DFT results

With r²SCAN, we obtain for HfAuCu4 (F-43m) (at 2 GPa) a near-Fermi-level density of states (DOS, window half-width ≈ 0.2 eV) of 0.492 states/eV per atom.
With HSEsol, we obtain for ZnZrRuRh (F-43m) a near-Fermi-level density of states (DOS, window half-width ≈ 0.2 eV) of 0.495 states/eV per atom, a mean carrier speed at the Fermi energy of 6.006 10⁵ m/s, a Voigt–Reuss–Hill shear modulus of 84.08 GPa, a polycrystalline Young's modulus (Hill) of 221.7 GPa, a stiffness matrix element C11 of 302.5 GPa and a stiffness matrix element C12 of 154.3 GPa.
With PBEsol, we obtain for GaAu2Zn (No. 194) (lattice fixed to that of MgAu2Ga) a near-Fermi-level density of states (DOS, window half-width ≈ 0.2 eV) of 0.203 states/eV per atom.
With PBEsol, we obtain for Ni2Cu2RhTi (No. 44) a near-Fermi-level density of states (DOS, window half-width ≈ 0.2 eV) of 0.814 states/eV per atom, a Voigt–Reuss–Hill shear modulus of 91.76 GPa, a polycrystalline Young's modulus (Hill) of 240.2 GPa, a VRH Poisson's ratio of 0.309, a longitudinal wave speed cL in a polycrystal of 6.030 km s⁻¹ and a shear sound speed (polycrystalline) of 3.171 km s⁻¹.